Computed values

crystal  space group  case  method  result  experimental value
h-BaTiO3  -  phosphorus atom occupying an oxygen lattice site (site 1 of 2), site fraction 1/18  HSE  calculated widest band gap in the vicinity of the Fermi level 0.621 eV; calculated HOMO-LUMO gap 0.000 eV  undoped BaTiO3 (P4mm): band gap = 3.05 eV (approximate value)
Au2BiSb  Pmmn  -  r²SCAN+rVV10  λ at the reflectance dip 450 nm; reflectance at the dip 57 %  -